Computed values

strontium niobium oxide SrNbO₃ (space group #74) by r2SCAN -> lowest of the three principal plasma energies 4.65 eV, second-largest principal plasma energy ħω_p as a fraction of the largest 0.99, solar absorption efficiency of a flat surface 37 %, visible light transmittance of a film 10 nm thick 96 %, localised surface plasmon Q factor (−ε_1/ε_2) for 633 nm light 3.18, reflectivity R(λ = 633 nm) 74 %
strontium lanthanum carbide Sr₃La₄C₁₄ (space group #71) by r2SCAN -> lowest of the three principal plasma energies 3.13 eV, second-largest principal plasma energy ħω_p as a fraction of the largest 0.79, solar absorption efficiency of a flat surface 44 %, visible light transmittance of a film 10 nm thick 92 %, localised surface plasmon Q factor (−ε_1/ε_2) for 633 nm light 1.51, reflectivity R(λ = 633 nm) 49 %
calcium nickel hydride CaNiH₃ (space group #221) by r2SCAN -> lowest of the three principal plasma energies 5.34 eV, second-largest principal plasma energy ħω_p as a fraction of the largest 1, solar absorption efficiency of a flat surface 38 %, visible light transmittance of a film 10 nm thick 77 %, localised surface plasmon Q factor (−ε_1/ε_2) for 633 nm light 0.41, reflectivity R(λ = 633 nm) 29 %
cubic perovskite AuCsBr₃ by r2SCAN -> lowest of the three principal plasma energies 3.72 eV, second-largest principal plasma energy ħω_p as a fraction of the largest 1, solar absorption efficiency of a flat surface 58 %, visible light transmittance of a film 10 nm thick 79 %, localised surface plasmon Q factor (−ε_1/ε_2) for 633 nm light 0.00, reflectivity R(λ = 633 nm) 11 %
rutile osmium dioxide by r2SCAN -> lowest of the three principal plasma energies 3.07 eV, second-largest principal plasma energy ħω_p as a fraction of the largest 1, solar absorption efficiency of a flat surface 43 %, visible light transmittance of a film 20 nm thick 50 %
Tb-Au-In compound TbAu₃In₂ (space group #194), wavelength: 633, thickness: 10 by PBEsol -> lowest of the three principal plasma energies 2.56 eV, second-largest principal plasma energy ħω_p as a fraction of the largest 1, reflectivity R(λ = 633 nm) 69 %, localised surface plasmon Q factor (−ε_1/ε_2) for 633 nm light 0.49, CIELAB L* 87, a* (CIE 1976 L*a*b*) -1